Calculated properties

With G0W0 from r2SCAN, we obtain for Cs2PdBi2 [Cmcm] a bandgap calculated with G0W0 of 1.25 eV.

With G0W0 from r2SCAN, we obtain for orthorhombic SBT [Cmc2₁, orthorhombic] (against: CdTe) a bandgap calculated with G0W0 of 4.13 eV. When SrBi2Ta2O9 (Cmc21) is measured, the band gap is 3.94 eV (photoconductivity).